First-principles data

[r2SCAN+rVV10] tetragonal Li6Si2O7 in P-421m: total magnetic moment per formula unit = 0.00 μB
[r2SCAN+U] Al2Ti3O5 in P-1: total magnetic moment per formula unit = 0.00 μB
[r2SCAN+U] Ba2Ga2O5 in Imma: total magnetic moment per formula unit = 0.00 μB
[r2SCAN meta-GGA] C15 GdRh2: total magnetic moment per formula unit = 7.00 μB